First-principles data

[DFT (r2SCAN)] Sr2Pt3AuAl4 (P-4m2, tetragonal): product of resistivity and electron mean free path along the least favourable axis = 27.7 ×10⁻¹⁶ Ω m²
[DFT (r2SCAN)] Zn5Ga2Al4 (C2/m, monoclinic): B0 = 66 GPa
[DFT (r2SCAN)] ScZr3Al8 (P3m1, trigonal): real part of the dielectric function at 633 nm = 4.0, absorptive part ε2 of the complex permittivity for 633 nm light = 26
[B3LYP] AgCuIn2Te4 (I-42m, tetragonal), +1% isotropic strain within the (001) plane: theoretical band gap = 0.88 eV
[r2SCAN with spin–orbit coupling] barite-type lead sulphate: valence-band spin splitting = 0.00 meV, spin-splitting parameter α of the valence band = 0.00 eV Å, conduction-band spin splitting = 0.00 meV, spin-splitting coefficient αCB = 0.00 eV Å
[r2SCAN+rVV10] Sb3AsO6 (P-1): cell volume per atom = 16.6 Å³ per atom
[r2SCAN with spin–orbit coupling] Bi2ZnO4 (C2/m, monoclinic), mobile electrons: Seebeck coefficient at 600 K and a carrier concentration of 1e+18 cm⁻³ = -581 μV K⁻¹, Seebeck coefficient at 600 K and a carrier concentration of 1e+19 cm⁻³ = -383 μV K⁻¹, Seebeck coefficient at 600 K and a carrier concentration of 1e+20 cm⁻³ = -193 μV K⁻¹, Seebeck coefficient at 600 K and a carrier concentration of 1e+21 cm⁻³ = -54 μV K⁻¹
[DFT (r2SCAN)] Mg14CrGa (P-6m2): total magnetic moment per atom = 0.00 μ_B/atom